Simulation summary

crystal & space group & method & computed absorption threshold measured from the band-gap energy [eV] & direct absorption edge (α = 10 μm⁻¹) [eV] & direct-transition absorption coefficient α(589 nm) [per μm] & photovoltaic efficiency limit of a 0.5 μm film from direct optical transitions [%] \\
\hline
CaY2Te4 & Cmcm & r2SCAN+rVV10 shifted to the HSE06 gap & 0.78 & 2.46 & 3.0 & 13.4 \\
Ge2Se3S & Cm & r2SCAN+rVV10 shifted to the HSE06 gap & 0.71 & 3.29 & 0.00 & 6.1 \\
AgBiTe2 & Pnma & r2SCAN shifted to the HSE06 gap with spin–orbit coupling & 0.21 & 1.05 & 64 & 14.8 \\
TlSr2RuO6 & C2/m & r2SCAN shifted to the HSE06 gap & 0.56 & 2.72 & 0.18 & 13.2 \\
BaLaZnRuO6 & P1 & r2SCAN shifted to the HSE06 gap & 0.12 & 2.97 & 0.00 & 7.6 \\
GeH2At2 & C2/m & r2SCAN shifted to the HSE06 gap with spin–orbit coupling & 0.29 & 2.04 & 16 & 20.5 \\
ScPuBr5 & P21/m & r2SCAN+rVV10 shifted to the HSE06 gap & 0.01 & 0.49 & 3.3 & 9.6 \\
Li2BaTiSe4 & I-42m & r2SCAN+rVV10 shifted to the HSE06 gap & 0.06 & 3.07 & 0.00 & 10.5 \\
PbO & Imm2 & r2SCAN+rVV10 shifted to the HSE06 gap & 0.45 & 2.63 & 0.00 & 12.7 \\
Sr2PaScAs4 & P2/m & r2SCAN+rVV10 shifted to the HSE06 gap & 0.15 & 1.48 & 32 & 22.0 \\
BaRh2Si9 & C2/c & r2SCAN shifted to the HSE06 gap & 0.36 & 1.26 & 61 & 5.8 \\
AgMnAuO4 & Imma & r2SCAN+U shifted to the HSE06 gap & 0.14 & 1.79 & 16 & 29.0 \\